DFT results

| Compound | Space group | System | expt. | Theory | Remark | Result |
|---|---|---|---|---|---|---|
| CrSiTe3 | R-3 | sheet, 2 layers | - | r2SCAN+rVV10 | - | cleavage energy 0.3 J/m² |
| Rb2HfI6 | I4/m | - | - | r2SCAN+rVV10 | - | total magnetic moment per atom 0.0 μB/atom |
| CaSi(OH)₆ | R3 | compare: mixture | - | DFT (PBEsol) | - | volume calculated with the PBEsol functional 8.11 Å3/atom; E_f (PBEsol) -1.753 eV/atom |
| ZrCrAl | Cmcm | - | - | r2SCAN meta-GGA | - | ρ 5.37 g/cc; E_hull (compound itself excluded from the hull) 58 meV per atom; cohesive energy of the solid 4.56 eV/atom; DOS at the Fermi level 0.75 per eV per atom |
| CuZnS4 | P21/c | - | - | r2SCAN meta-GGA | - | ρ 4.23 g/cc; E_hull (compound itself excluded from the hull) 92 meV per atom; cohesive energy of the solid 3.20 eV/atom; DOS at the Fermi level 0.30 per eV per atom |
| ScRhZn2 | Fm-3m | - | - | r2SCAN meta-GGA | - | total magnetic moment per atom 0.0 μB/atom |
| rock-salt NbC | Fm-3m | +2.4% uniaxial strain along [110], other dimensions held | unstrained NbC (cubic, Fm-3m): resistivity = 51.1 μΩ cm | DFT (PBEsol) | - | resistivity ρ at 300 K 21 micro-ohm cm |
| LaBiOSe₂ | P4/nmm | - | - | r2SCAN+D4 | - | lowest directional κ_L at 300 K (r2SCAN, phonon BTE) 0.55 W/mK; ⟨Γ/ω⟩ (phonon BTE, r2SCAN, 300 K) 4.1 %; maximum-to-minimum directional phonon thermal conductivity ratio at 300 K from vdW-corrected r²SCAN 6.5; mean free path above which phonons carry half of the heat at 300 K (Boltzmann transport, r²SCAN) 5.7 nm; direction-averaged phonon thermal conductivity of the isotopically pure crystal at 300 K from the Boltzmann transport equation with r2SCAN 2.58 W/mK; maximum over directions of the lattice thermal conductivity (LTC) at 300 K using r²SCAN with a dispersion correction 3.6 W/mK |
| CuAl₈ | I4/mmm | - | - | r2SCAN meta-GGA | - | cell volume per atom 15 Å3/atom |
| HfZrNb₂N₄ | I-4m2 | - | - | PET-MAD-S 1.6 (machine-learned potential) | - | cell volume per atom 11 Å3/atom |
| KEr2CuSe4 | Cmcm | - | - | r2SCAN meta-GGA | 4f moments left out | total magnetic moment per atom 0.0 μB/atom |
| Ta₄VAs₃P₂ | P6₃/mmc | - | - | r2SCAN meta-GGA | - | cell volume per atom 17 Å3/atom |
| HCN | Imm2 | - | - | r2SCAN+D3 | - | E_form 0.3 eV/atom |
| SnB₂O₃F₂ | P31m | - | - | r2SCAN+rVV10 | - | lowest zone-center optical phonon frequency 127 1/cm; highest optical phonon frequency for q → 0 including the nonanalytic term 1187 1/cm; lowest principal static relative permittivity 8.87 |
| TaN (tantalum nitride) | I4₁md | - | - | PET-OMAD-S (machine-learned potential) | - | C44 180.3 GPa; Hill-averaged Poisson ratio 0.242; longitudinal sound speed in the polycrystalline material 6.117 km s⁻¹; transverse acoustic velocity v_T in polycrystalline form 3.570 km s⁻¹; Debye characteristic temperature from elastic data 535.6 K |
| HgCdV₄O₁₂ | P-1 | - | - | r2SCAN, averaged at 300 K | - | average hole effective mass 1.29 m0 |